Computed values

Within r2SCAN+rVV10, a BeTe(110)/AgAlS2(101) junction is found to have an interface separation energy of 0.390 J m⁻², a shortest interatomic distance across the interface of 2.08 Å and a dipole-induced potential shift at the interface of -0.394 eV.
Within r2SCAN+rVV10, a KDyS2(10-11)/Cu3AsS4(110) junction is found to have an interface separation energy of 0.560 J m⁻², a shortest interatomic distance across the interface of 2.23 Å and a dipole-induced potential shift at the interface of -1.29 eV.
Within r2SCAN+rVV10, an InSe(0001) [P6_3/mmc]/cubic HfO2(111) junction is found to have an interface separation energy of 0.272 J m⁻², a shortest interatomic distance across the interface of 3.22 Å and a dipole-induced potential shift at the interface of -0.0824 eV.
Pm-3m FeRh(110) on Pnma NiSi(001) was studied in r2SCAN+rVV10, where its interface separation energy equals 3.73 J m⁻², its shortest interatomic distance across the interface equals 2.30 Å and its ΔΦ (FeRh relative to NiSi) equals 0.242 eV.
a Cd2GeAs4(001)/SrMnO3(100) junction was studied in r2SCAN+rVV10, where its interface separation energy equals 1.51 J m⁻², its shortest interatomic distance across the interface equals 2.27 Å and its dipole-induced potential shift at the interface equals -1.59 eV.
P-6m2 TaN(10-10) on F-43m CdS(100) was studied in r2SCAN+rVV10 (remark: this method failed a lab check: work of separation), where its interface separation energy equals 0.61 J m⁻².
an InSe(0001) [P6_3/mmc]/BaZnO2(10-10) junction was studied in r2SCAN+rVV10, where its interface separation energy equals 0.36 J m⁻², its shortest interatomic distance across the interface equals 2.67 Å and its dipole-induced potential shift at the interface equals -0.21 eV.
a WC(10-10)/InAs(110) junction was studied in r2SCAN+rVV10 (remark: this method failed a lab check: work of separation), where its interface separation energy equals 1.64 J m⁻².
Within r2SCAN+rVV10, P-62m Yb3Si5(10-10) on Fm-3m YSe(100) is found to have an interface separation energy of 1.47 J m⁻², a shortest interatomic distance across the interface of 2.79 Å and a ΔΦ (Yb3Si5 relative to YSe) of 1.45 eV.
the interface between W(110) and TiB(210) (FeB structure) was studied in r2SCAN+rVV10, where its work of interfacial separation per unit area equals 5.26 J m⁻², its work of adhesion (capped at twice the metal surface energy) equals 5.26 J m⁻², its contact angle equals 70 deg and its equilibrium interfacial distance d0 equals 1.72 Å.
Within r2SCAN+rVV10, the interface between Re(0001) and MoSi2(001) (molybdenum disilicide structure) is found to have a work of interfacial separation per unit area of 4.80 J m⁻², a work of adhesion (capped at twice the metal surface energy) of 4.80 J m⁻², a contact angle of 60 deg and an equilibrium interfacial distance d0 of 1.93 Å.
a Cu2ZnGeS4(001)/GeSb2Te4(0001) junction was studied in r2SCAN+rVV10, where its interface separation energy equals 0.473 J m⁻², its shortest interatomic distance across the interface equals 2.57 Å and its dipole-induced potential shift at the interface equals 0.429 eV.
Within r2SCAN+rVV10, Cd(0001) on Y2SiO5(001) (X2 oxyorthosilicate structure) (remark: this method failed a lab check: a work of adhesion's change between two substrates) is found to have a work of interfacial separation per unit area of 0.690 J m⁻², a work of adhesion (capped at twice the metal surface energy) of 0.687 J m⁻² and a contact angle of 60.3 deg.
a TaN(11-20) [P-6m2]/ScAlN2(100) [wurtzite (11-20)] junction was studied in r2SCAN+rVV10 (remark: this method failed a lab check: work of separation), where its interface separation energy equals 2.78 J m⁻².
the interface between Ru(0001) and HfO2(101) (tetragonal zirconia structure) was studied in r2SCAN+rVV10 (remark: this method failed a lab check: a work of adhesion's change between two substrates), where its work of interfacial separation per unit area equals 1.68 J m⁻², its work of adhesion (capped at twice the metal surface energy) equals 1.68 J m⁻² and its contact angle equals 119 deg.
a tetragonal BaTiO3(100)/hexagonal CdS(10-10) junction was studied in r2SCAN+rVV10, where its interface separation energy equals 0.752 J m⁻², its shortest interatomic distance across the interface equals 2.22 Å and its dipole-induced potential shift at the interface equals -0.834 eV.